formula & symmetry & case & method & result \\
\hline
YCu2 & Imma & - & r2SCAN meta-GGA & mean Bader basin volume V_Bader of Y 15.8 Å³; mean Bader basin volume V_Bader of Cu 18.6 Å³ \\
NaCuC2 & P4/mmm & (110) surface, 15.8 Å film & r2SCAN+rVV10 & E_vac − E_VBM 5.31 eV \\
Co9S8 & Fm-3m & - & r2SCAN meta-GGA & electron occupation of the 3d subshell per cobalt atom 7.9; normalized first moment of the occupied Co 3d projected density of states about E_F -2.15 eV; electron occupation of the 3p subshell per sulfur atom 4.4; normalized first moment of the occupied S 3p projected density of states about E_F -5.66 eV \\
monoclinic PbCu2O2 (lead copper oxide) & C2/c & - & r2SCAN meta-GGA & ΔE(VB1–VB2) 0.20 eV \\
monoclinic YSbO2S & P2_1/m & - & r2SCAN shifted to the HSE06 gap & n(589 nm) at 38° from the a axis 2.41; real part of the refractive index for E ∥ b at 589 nm 2.49; 589 nm refractive index for polarization 23° off the c-axis 2.63 \\
orthorhombic Sc-V-Fe compound ScVFe & Imma & - & r2SCAN meta-GGA & cell volume per atom 15.9 Å³/atom \\
trigonal ScIn2N3 (scandium indium nitride) & P3m1 & +2% biaxial strain in the (0001) plane, other dimensions held & r2SCAN meta-GGA & strain energy per atom 11.96 meV atom⁻¹; average of the two in-plane principal stresses (tension taken as positive) 6.328 GPa \\
cubic SrPbF6 (strontium hexafluoroplumbate) & Fm-3m & on the lattice of SrThF6 & HSE06 hybrid DFT & calculated band-gap energy 5.57 eV \\
tetragonal Ca2SiB2O7 & P-42_1m & at 300 K & r2SCAN meta-GGA & phonon thermal conductivity 9.9 W/m-K; isotopically pure lattice thermal conductivity 10 W/m-K; lattice thermal conductivity at a grain size of 100 nm 6.5 W/m-K; lattice thermal diffusivity (D_lat) 3.9 mm²/s; volumetric specific heat at constant volume 2.53 MJ/(m³ K); heat-capacity-weighted anharmonic linewidth (% of frequency) 1.5 \\
orthorhombic Sr-Ni-Ga compound SrNiGa2 & Cmcm & - & r2SCAN meta-GGA & maximum ρλ over the transport axes 21.7 ×10⁻¹⁶ Ω m² \\
Pd9SnGe2 & P4/mmm & - & r2SCAN meta-GGA & N(E_F) with SOC 0.25 per eV per atom \\
rhombohedral Sr2Ir3Ge (strontium iridium germanide) & R-3m & - & r2SCAN meta-GGA & Ge quadrupolar coupling constant C_Q (absolute value) 13.1 MHz; highest Ge NQR frequency 2.19 MHz \\
Ti2ZrSe4Te2 & P-3m1 & on the lattice of Hf2ZrSe4Te2 & r2SCAN+D3(BJ) & calculated band-gap energy 0.00 eV \\
La2FeAlO6 & R-3 & - & r2SCAN+U & cell volume per atom 11.6 Å³/atom \\
tetragonal Cr-Pd-Cu compound CrPd14Cu & P4/mmm & - & r2SCAN meta-GGA & electric field gradient V_zz at Cr 1.06 ×10²¹ V/m²; chromium electric field gradient (EFG) asymmetry parameter 0.00; Cr quadrupolar coupling constant C_Q (absolute value) 3.84 MHz; highest Cr NQR frequency 1.92 MHz; electric field gradient V_zz at Cu 0.84 ×10²¹ V/m²; copper electric field gradient (EFG) asymmetry parameter 0.00 \\
triclinic CoZr15O32 (cobalt zirconium oxide) & P1 & - & r2SCAN meta-GGA & cell volume per atom 11.2 Å³/atom \\
orthorhombic Mn-Fe-Co-Ni compound MnFeCo2Ni & Fmm2 & +2.4% biaxial strain in the (001) plane & PBEsol+DMFT & long-time d-shell moment in the paramagnet (maximum over sites) 2.074 μ_B; largest unscreened (instantaneous) d-shell local moment 2.759 μ_B \\
monoclinic C5H7ClNO4PZn & P2_1/c & - & r2SCAN+rVV10 & closest H–O contact distance 1.00 Å; closest N–H contact distance 1.04 Å; closest H–C contact distance 1.08 Å; closest P–O contact distance 1.52 Å; closest Zn–O contact distance 1.91 Å; closest Zn–Cl contact distance 2.23 Å \\
tetragonal Sc-Hf-Pd compound Sc5HfPd4 & P4/mmm & - & r2SCAN meta-GGA & real part of the relative permittivity at 633 nm -7.4; imaginary permittivity ε″ at 633 nm 8.3 \\
orthorhombic BaIn2Te4 (barium indium telluride) & Cccm & electrons & HSE06+SOC & maximum S²σ/τ at 300 K 5.0 ×10¹⁰ W/(m K² s); maximum S²σ/τ at 600 K 15 ×10¹⁰ W/(m K² s); maximum S²σ/τ at 900 K 26 ×10¹⁰ W/(m K² s) \\
Nb2WTiO8 & Cmmm & - & SevenNet-0 (machine-learned potential) & G_H 55.04 GPa; E_VRH 149.8 GPa; Hill-averaged Poisson ratio 0.360; longitudinal wave velocity of the polycrystalline aggregate 6.334 km/s; shear sound speed (polycrystalline) 2.959 km/s; Debye characteristic temperature from elastic data 433.1 K \\
TaSi5C4Ge2 & P3m1 & - & r2SCAN-L & cell volume per atom 13.7 Å³/atom \\
tetragonal LiFeBr4 (lithium iron bromide) & I-4 & - & AM05 & largest local spin magnetic moment μ_spin 3.659 μ_B \\
tetragonal RbLiZn2O3 (rubidium lithium zinc oxide) & P4_2/mnm & - & r2SCAN meta-GGA & rms vibrational amplitude of rubidium in the c direction at 298 K 0.117 Å; √⟨u_⊥c²⟩ of Rb at 298 K 0.111 Å; rms vibrational amplitude of lithium in the c direction at 298 K 0.094 Å; √⟨u_⊥c²⟩ of Li at 298 K 0.104 Å; rms vibrational amplitude of zinc in the c direction at 298 K 0.081 Å; √⟨u_⊥c²⟩ of Zn at 298 K 0.087 Å \\